Simulation summary

PBEsol+DMFT predicts that C15 TaCo2 has an electronic heat capacity coefficient γ of 19.440 mJ/(mol K²). PBEsol+DMFT predicts that CaRu2P2 (calcium ruthenium phosphide) [I4/mmm] has an electronic heat capacity coefficient γ of 3.345 mJ/(mol K²). PBEsol+DMFT gives La2Co2RhNi intermetallic [C2/m] an electronic heat capacity coefficient γ of 27.438 mJ/(mol K²). PBEsol+DMFT predicts that a (11-20) slab of MgTi4InN2 (magnesium titanium indium nitride) [P-6m2] (4.6 Å thick film) has an electronic heat capacity coefficient γ of 14.104 mJ/(mol K²). PBEsol+DMFT gives NiOsAl4B4 (nickel osmium aluminum boride) [P4/m] an electronic heat capacity coefficient γ of 4.68 mJ/(mol K²). PBEsol+DMFT predicts that HfTaTi2O8 [C2/m] has an electronic heat capacity coefficient γ of 35.05 mJ/(mol K²). PBEsol+DMFT gives B20 MnSi [P213] (-0.5% biaxial strain in the (110) plane) an electronic heat capacity coefficient γ of 10.848 mJ/(mol K²). Experimentally, unstrained MnSi (B20, P213) has a Sommerfeld coefficient of 36 mJ/(mol K²) (helical magnetic state). PBEsol+DMFT predicts that Hf3Cr3AsP2 [P-62m] has an electronic heat capacity coefficient γ of 20.790 mJ/(mol K²).